First-principles data

When MgVNi14 (space group P4/mmm) is calculated with DFT-r2SCAN, the states at the Fermi level is 0.96 per eV per atom.
We ran r²SCAN+rVV10 on aluminum zirconium lanthanum titanium oxide glass (Zr/(Al+Zr+La+Ti) = 0.17, La/(Al+Zr+La+Ti) = 0.16, Ti/(Al+Zr+La+Ti) = 0.11) (remark: a learned potential made the glass; this method failed its lab check; its conductivities tend to be low) and found that its Allen-Feldman thermal conductivity (100 K) is 0.437 W/(m K), its Allen-Feldman thermal conductivity (150 K) is 0.650 W/(m K), its Allen-Feldman thermal conductivity (200 K) is 0.812 W/(m K), its Allen-Feldman thermal conductivity (250 K) is 0.932 W/(m K), its Allen-Feldman thermal conductivity (400 K) is 1.13 W/(m K) and its Allen-Feldman thermal conductivity (500 K) is 1.19 W/(m K).